Computed values

## BeGeO3 (space group Cmcm)
DFT (r2SCAN) results
total magnetic moment: 0.00 μB per formula unit

## TlOCl (space group R-3m)
optB86b-vdW results
total magnetic moment: 0.00 μB per formula unit